1. Sc2Co3In in P63/mmc: DFT (PBEsol) unit cell volume (12 atoms) 180.0 Å³, volume per atom 15.00 Å³
2. CaAgBi in P63mc: r2SCAN+D4 unit cell volume (6 atoms) 157.5 Å³
3. Ca2ZnNBi in P21/m: HSEsol unit cell volume (Z = 2) 220.9 Å³
4. RbTl2Bi in Fm-3m: DFT (PBE) unit cell volume (Z = 4) 570.1 Å³
5. C6H8N2O4S in P21/m: rVV10 unit cell volume 426.8 Å³, number of formula units Z 2, volume per atom 10.16 Å³
6. ordered SnSe0.5S0.5 in P4/mmm: WC unit cell volume 99.71 Å³, number of atoms in the cell 4
7. MoAs (molybdenum monoarsenide) in P63/mmc: PET-OMat-S (machine-learned potential) unit cell volume (Z = 4) 130.6 Å³
8. KYTe2 in R-3m: r2SCAN+rVV10 unit cell volume (hexagonal axes) 419.4 Å³, number of atoms in the cell 12